Calculated properties

compound	system	method	remark	result
glassy Al0.4O0.6	Te_Al, mean over sites	hybrid DFT (HSE06)	this method failed its lab check; a learned potential made the glass	effective on-site correlation energy U at charge +2 -0.52 eV; effective on-site correlation energy U at charge +1 3.33 eV
glassy La0.1818Hf0.1818O0.6364	Ge_Hf, mean over sites	hybrid DFT (HSE06)	this method failed its lab check; a learned potential made the glass	effective on-site correlation energy U at charge -1 -1.49 eV
amorphous TeO2	interstitial Ag, mean over sites	hybrid DFT (HSE06)	this method failed its lab check; a learned potential made the glass	effective on-site correlation energy U at charge 0 -1.30 eV
glassy Si–N (42.9 at.% Si and 57.1 at.% N)	H_i, mean over sites	hybrid DFT (HSE06)	this method failed its lab check in oxides; a learned potential made the glass; only 2 of 12 sites gave a value	effective on-site correlation energy U at charge 0 -1.37 eV
glassy Sr0.2Ti0.2O0.6	Ag_i, mean over sites	hybrid DFT (HSE06)	this method failed its lab check; a learned potential made the glass; only 3 of 6 sites gave a value	effective on-site correlation energy U at charge +1 3.02 eV; effective on-site correlation energy U at charge 0 -0.11 eV
glassy Hf0.3333O0.6667	Ge_Hf, mean over sites	hybrid DFT (HSE06)	this method failed its lab check; a learned potential made the glass	effective on-site correlation energy U at charge -1 -1.12 eV
glassy La0.4O0.6	Co_i, mean over sites	hybrid DFT (HSE06)	this method failed its lab check; a learned potential made the glass	effective on-site correlation energy U at charge +3 1.06 eV; effective on-site correlation energy U at charge +2 1.77 eV; effective on-site correlation energy U at charge +1 0.77 eV
glassy Al0.25Hf0.125O0.625	Rh_Al, mean over sites	hybrid DFT (HSE06)	this method failed its lab check; a learned potential made the glass	effective on-site correlation energy U at charge 0 1.45 eV; effective on-site correlation energy U at charge -1 1.25 eV
glassy Nb0.2857O0.7143	W_Nb, mean over sites	hybrid DFT (HSE06)	this method failed its lab check; a learned potential made the glass; only 2 of 6 sites gave a value	effective on-site correlation energy U at charge 0 0.47 eV
glassy Y0.4O0.6	Bi_Y, mean over sites	hybrid DFT (HSE06)	this method failed its lab check; a learned potential made the glass	effective on-site correlation energy U at charge +1 -0.43 eV; effective on-site correlation energy U at charge 0 2.75 eV
amorphous In2O3	interstitial Ni, mean over sites	hybrid DFT (HSE06)	this method failed its lab check; a learned potential made the glass; only 2 of 6 sites gave a value	effective on-site correlation energy U at charge +2 1.62 eV
glassy Hf0.1818Si0.1818N0.1818O0.4545	Sn_Si, mean over sites	hybrid DFT (HSE06)	this method failed its lab check in oxides; a learned potential made the glass	effective on-site correlation energy U at charge -1 -1.04 eV
glassy La0.2Al0.2O0.6	O_i, mean over sites	hybrid DFT (HSE06)	this method failed its lab check; a learned potential made the glass	effective on-site correlation energy U at charge 0 1.42 eV; effective on-site correlation energy U at charge -1 -0.82 eV